First-principles data

## CaCP2 [R-3m]
PBEsol results
formation energy: 0.03 eV/atom

## Ni2BeGa [Fm-3m]
r2SCAN results
spin polarisation of the current, negative for the minority spin: 0.0 %
lowest plasma frequency of any direction: 7.17 eV
highest plasma frequency of any direction: 7.17 eV
resistivity times mean free path: 6.4 10⁻¹⁶ Ω m²
resistivity times mean free path, along the best axis: 6.4 10⁻¹⁶ Ω m²
resistivity times mean free path, along the worst axis: 6.4 10⁻¹⁶ Ω m²

## Cd(HCO2)2 [Pnnm]
HSE06 results
computed band gap: 5.87 eV

## YbClF [P4/nmm]
r2SCAN results
electronic permittivity by r2SCAN: 3.84